DFT (r2SCAN) gives monoclinic strontium pyroniobate in P2_1 a unit cell volume (Z = 4) of 608.1 Å³ and a volume per atom of 13.82 Å³.
optPBE-vdW gives monoclinic Ta2VCo2Ni in C2/m a unit-cell volume of 160.3 Å³, a number of formula units Z of 2 and a volume per atom of 13.36 Å³.
DFT-PBEsol predicts that trigonal Ge3S2Se in P-3m1 has a unit cell volume (Z = 1) of 118.9 Å³.
optB88-vdW predicts that monoclinic W2Ta2Se7Te in Pm has a cell volume V of 275.2 Å³ and a number of formula units Z of 1.
r2SCAN+rVV10 predicts that triclinic C20H22N4O6 in P-1 has a volume of the unit cell of 466.4 Å³, a number of atoms in the cell of 52 and a volume per atom of 8.970 Å³.
r2SCAN+rVV10 gives Hg2ReO5(OH) in Cm a unit cell volume (20 atoms) of 307.6 Å³.
DFT (r2SCAN) predicts that LiRuF6 in R-3 has a conventional cell volume (hexagonal axes, 24 atoms) of 295.4 Å³.
DFT-PBE gives Ta3Nb3CP5 in R32 a conventional cell volume (hexagonal axes, 36 atoms) of 665.0 Å³.
MACE-MPA-0 (machine-learned potential) gives tetragonal Ru3PtVSi5 in P4mm a unit cell volume (Z = 1) of 128.9 Å³.
PBE+D3(BJ) gives Ti2Sn3Se10 in C2/m a unit-cell volume (Z = 2) of 709.6 Å³ and a volume per atom of 23.65 Å³.
DFT (r2SCAN) predicts that rhombohedral Cu2HN in R3m has a unit cell volume (hexagonal axes, Z = 3) of 115.2 Å³ and a volume per atom of 9.598 Å³.
PET-OMAD-S+D3(BJ) (machine-learned potential) gives orthorhombic In2GaN3 in Cmc2_1 a unit cell volume of 329.7 Å³ and a number of atoms in the cell of 24.
DFT-PBE predicts that MgLa2TiO6 in P21/c has a cell volume V (20 atoms) of 249.7 Å³.
SCAN gives B1 lead telluride a cell volume V of 273.9 Å³ and a number of formula units Z of 4.
PET-OMat-S+D3(BJ) (machine-learned potential) gives trigonal W2SSe3 in P-3m1 a cell volume V of 232.7 Å³ and a number of formula units Z of 2.
DFT (r2SCAN) predicts that monoclinic RuIrO3 in P2_1/c has a cell volume of 879.2 Å³ and a number of atoms in the cell of 80.
DFT (r2SCAN) predicts that orthorhombic YSc2PtGa3Ge2 in Amm2 has a cell volume of 328.8 Å³, a number of atoms in the cell of 18 and a volume per atom of 18.27 Å³.
DFT-PBE gives hexagonal VAu2 in P6/mmm a volume of the unit cell (Z = 1) of 49.71 Å³.
hybrid DFT (HSE06) gives monoclinic Zn3Al24O40 in Cm a unit cell volume (Z = 2) of 1258 Å³.
DFT (r2SCAN) predicts that monoclinic LuTe2 in C2/m has a volume of the unit cell (12 atoms) of 406.8 Å³.
SevenNet-0 (machine-learned potential) predicts that Ba2SnPbO6 in P4/mmm has a unit cell volume of 156.2 Å³, a number of atoms in the cell of 10 and a volume per atom of 15.62 Å³.
DFT-PBEsol gives double perovskite BYNO a unit cell volume (40 atoms) of 596.0 Å³.
DFT-PBEsol predicts that trigonal Mg2SnS3 in P-3m1 has a unit cell volume of 117.9 Å³ and a number of atoms in the cell of 6.
SevenNet-l3i5 (machine-learned potential) predicts that tetragonal MnNi6Zn in P4/mmm has a unit cell volume of 89.29 Å³ and a number of formula units Z of 1.